Q: What does SevenNet-l3i5 (machine-learned potential) give for PtZnRb2Cl6 (P-3m1)?
A: The unit cell volume (Z = 1) is 268.7 Å³.

Task: estimate the PET-OMAD-S (machine-learned potential) result for ZrSn3C4 (P-43m).
Answer: unit cell volume 129.0 Å³, number of atoms in the cell 8 and volume per atom 16.13 Å³

Q: What does PBEsol give for Ca4PS2Cl (I4/mmm)?
A: The unit cell volume is 370.3 Å³ and the number of atoms in the cell is 16.

Q: What does PBEsol give for Zr4AsSe5 (C2/m)?
A: The unit cell volume is 455.6 Å³ and the number of atoms in the cell is 20.

Q: What does PBEsol give for In6Cu2YLa (Amm2)?
A: The unit cell volume (20 atoms) is 452.5 Å³ and the volume per atom is 22.62 Å³.

Task: estimate the PBEsol result for Li2SiWO6 (R3).
Answer: unit cell volume (hexagonal axes, Z = 3) 291.1 Å³ and volume per atom 9.705 Å³

Q: What does MACE-MPA-0 (machine-learned potential) give for Fe2KS6 (Fd-3m) (remark: not the ground state)?
A: The unit cell volume (Z = 8) is 1450 Å³.

Q: What does B3LYP give for Y2C electride (R-3m)?
A: The unit cell volume (hexagonal axes) is 211.3 Å³ and the number of atoms in the cell is 9.

Task: estimate the PBEsol result for Mn5O8 (C2/m) (remark: doubtful: this method may have relaxed the cell to another structure than the given one).
Answer: unit cell volume (26 atoms) 259.6 Å³

Q: What does PET-OMat-S (machine-learned potential) give for FeMnPb2O6 (P4/mmm)?
A: The unit cell volume (Z = 1) is 120.5 Å³.

Task: estimate the PBEsol result for Cu47NiGe6 (Pm).
Answer: unit cell volume 634.0 Å³ and number of formula units Z 1

Q: What does r2SCAN give for Ti5Rh4Co (P4/mmm)?
A: The unit cell volume is 143.8 Å³ and the number of atoms in the cell is 10.

Q: What does r²SCAN+rVV10 give for AlHf6P2 (Pnma)?
A: The unit cell volume (36 atoms) is 670.7 Å³.

Task: estimate the r2SCAN result for MoTa2Si (P42/n).
Answer: unit cell volume (Z = 8) 520.3 Å³

Task: estimate the r²SCAN+D3(BJ) result for MgBa2S2Br2 (I4/mmm).
Answer: unit cell volume 403.3 Å³ and number of atoms in the cell 14

Task: estimate the SCAN result for bcc iridium (remark: doubtful: the cell isn't fully relaxed).
Answer: unit cell volume (2 atoms) 28.75 Å³

Task: estimate the PET-OMat-S (machine-learned potential) result for Cr2SrBaO6 (Fm-3m) (remark: not the ground state).
Answer: unit cell volume 486.0 Å³ and number of formula units Z 4

Q: What does rVV10 give for VHfN2 (R3m)?
A: The unit cell volume (hexagonal axes, 12 atoms) is 158.3 Å³.

Task: estimate the HSE06 result for AuSr4 (P2/m).
Answer: unit cell volume 247.2 Å³, number of atoms in the cell 5 and volume per atom 49.44 Å³

Q: What does SevenNet-0 (machine-learned potential) give for CuZnRu2Sc8 (I4/mmm)?
A: The unit cell volume is 481.4 Å³, the number of formula units Z is 2 and the volume per atom is 20.06 Å³.

Q: What does SevenNet-l3i5 (machine-learned potential) give for Mg3Ag (P63/mmc)?
A: The unit cell volume is 163.2 Å³ and the number of atoms in the cell is 8.

Task: estimate the r2SCAN result for NiTcSi2 (Pnma).
Answer: unit cell volume (16 atoms) 204.6 Å³ and volume per atom 12.79 Å³

Q: What does PBEsol+D3(BJ) give for B2 LaMg (Pm-3m)?
A: The unit cell volume (2 atoms) is 56.23 Å³.

Q: What does r2SCAN give for AuAgY2O4 (P-6m2)?
A: The unit cell volume (8 atoms) is 131.9 Å³.

Task: estimate the r2SCAN result for W3Ta (C2/m).
Answer: unit cell volume 261.3 Å³, number of formula units Z 4 and volume per atom 16.33 Å³

Q: What does HSE06 give for Ta2VNi (P4/mmm)?
A: The unit cell volume (4 atoms) is 59.40 Å³ and the volume per atom is 14.85 Å³.

Q: What does r²SCAN+U give for VSbOF5 (I4mm)?
A: The unit cell volume is 353.8 Å³ and the number of formula units Z is 2.

Task: estimate the r²SCAN+rVV10 result for K4ZnAs2 (R-3m).
Answer: unit cell volume (hexagonal axes) 748.9 Å³, number of formula units Z 3 and volume per atom 35.66 Å³

Q: What does vdW-DF-C09 give for SrZrO3 (P4/mbm)?
A: The unit cell volume (Z = 2) is 138.6 Å³ and the volume per atom is 13.86 Å³.

Q: What does r2SCAN give for La2MgPd3Sb4 (P-4m2)?
A: The unit cell volume (Z = 1) is 237.0 Å³ and the volume per atom is 23.70 Å³.

Task: estimate the PBEsol result for TiNaNBr (R3m).
Answer: unit cell volume (hexagonal axes) 189.8 Å³ and number of formula units Z 3

Q: What does HISS give for GaPd5Zr (P4/mmm)?
A: The unit cell volume (Z = 1) is 111.9 Å³.